First-principles data

1. trigonal MoSiC2 [P3m1]: AM05 unit-cell volume 91.66 Å³, number of atoms in the cell 8
2. tetragonal ordered Ba0.75Sr0.25ZrO3 [I4/mmm]: r²SCAN+rVV10 unit cell volume (40 atoms) 581.6 Å³
3. tetragonal uranium rhodium carbide (U2RhC2) [I4/mmm]: r²SCAN cell volume V 152.1 Å³, number of formula units Z 2, volume per atom 15.21 Å³
4. Al4PAs3 [Pmm2]: PBE+D3(BJ) conventional cell volume 177.1 Å³, number of atoms in the cell 8
5. cubic copper nitride (Cu3N) [Pm-3m]: GGA-PBEsol conventional cell volume (4 atoms) 53.56 Å³, volume per atom 13.39 Å³
6. monoclinic C7H3F2P [P21/m]: rVV10 unit cell volume 332.2 Å³, number of formula units Z 2
7. triclinic Fe4O(BO3)3 [P1]: r²SCAN+U volume of the unit cell (Z = 1) 197.9 Å³
8. orthorhombic indium gallium arsenide (InGa3As4) [Amm2]: GGA-PBEsol volume of the conventional unit cell 385.4 Å³, number of formula units Z 2